DFT results

According to r2SCAN meta-GGA, Ba2NiP (space group Amm2, No. 38) has a volume of the unit cell of 221.4 Å³ and a number of atoms in the cell of 8.
According to PET-OMat-S (machine-learned potential), Li2ZnO2 (space group P-3m1, No. 164) has a volume of the unit cell of 44.79 Å³ and a number of atoms in the cell of 5.